| formula | symmetry | system | theory | V/N [A^3/atom] |
|---|---|---|---|---|
| NaCa3Ta4N8 | #166 | uniaxially strained by -1.5% along [11-20] | PET-OMat-S (machine-learned potential) | 12.0 |